Q: What does r2SCAN + SOC give for free holes in Sr2Ge3O8 (C2/m)?
A: The peak τ-scaled power factor σS²/τ at 300 K is 18 ×10¹⁰ W/(m K² s), the peak τ-scaled power factor σS²/τ at 600 K is 22 ×10¹⁰ W/(m K² s) and the peak τ-scaled power factor σS²/τ at 900 K is 23 ×10¹⁰ W/(m K² s).

Task: estimate the PBEsol result for TaHfCN (R3m) (remark: doubtful).
Answer: electrical resistivity at 300 K 17.4 uOhm cm

Task: estimate the r2SCAN+rVV10 result for InMoS2 (P63/mmc).
Answer: principal EFG component Vzz at the In site 21.2 ×10²¹ V/m², ηQ(In) 0.00, In quadrupolar coupling magnitude 396 MHz, highest nuclear quadrupole resonance frequency of indium 66.1 MHz, principal EFG component Vzz at the Mo site -5.60 ×10²¹ V/m² and ηQ(Mo) 0.00

Q: What does r²SCAN give for La2Zn2Ga (C2/m)?
A: The worst-axis resistivity scaling figure of merit ρ0 × λ is 37.7 ×10⁻¹⁶ Ω m² and the transport spin polarization is 2 %.

Task: estimate the r²SCAN result for double perovskite Nd2MgTiO6.
Answer: mean force-constant self-term for Nd 209 N/m, mean force-constant self-term for Mg 188 N/m, mean force-constant self-term for Ti 345 N/m and mean force-constant self-term for O 183 N/m

Task: estimate the HSE06 result for BeZn2SnP2Te2 (P-4m2).
Answer: calculated Eg 1.52 eV

Task: estimate the HSE06 result for an interstitial Na atom in amorphous Al2HfO5 (average over sites) (remark: this method failed its lab check; a learned potential made the glass; the carrier often lies away from the defect).
Answer: charge-state transition level (+/0) referenced to the VBM 5.15 eV and charge-state transition level (+/0) under the CBM 0.58 eV

Q: What does r2SCAN+rVV10 give for Mg3Bi2 (R-3c)?
A: The first-neighbor distance r(Mg–Bi) is 2.90 Å.